formula, symmetry, functional, result
TlGaPAs, R3m, PET-MAD-S 1.6 (machine-learned potential), volume of the unit cell (hexagonal axes) 604.9 Å³; number of formula units Z 6
W2RuCu intermetallic, I4/mmm, DFT (r2SCAN), volume of the unit cell (8 atoms) 113.8 Å³
magnesium cadmium zinc oxide (Mg2CdZnO4), P-4m2, DFT (LDA), volume of the unit cell (8 atoms) 100.9 Å³
Y2Cu3AlGa, Cm, DFT (r2SCAN), volume of the unit cell (14 atoms) 252.0 Å³